The (11-20) surface of BeTe (P63mc) was studied in r²SCAN, where its surface energy equals 0.42 J/m2.